Computed values

compound; functional; cell volume V (72 atoms) [Å³]
beta-pyrochlore RbOs2O6; DFT-LDA; 1007